Simulation summary

| Formula | Symmetry | Method | Average distance from V to its 2 nearest neighbors [Å] |
|---|---|---|---|
| Ti5VSn2O2 (titanium vanadium tin oxide) | Amm2, orthorhombic | r2SCAN meta-GGA | 2.061 |